DFT results

When Sn6SiGe3 in Pm is calculated with PBEsol, the energy of mixing from Sn3Ge2 and Sn3Si2 in the Cm structure is 2.113 meV/atom.